Calculated properties

Crystal; Symmetry; Functional; Magnetic moment per atom [μB/atom]
Cu3Au2; I4/mmm; r2SCAN+rVV10; 0.0
tetragonal Ba5GaSi2; No. 140; r2SCAN; 0.1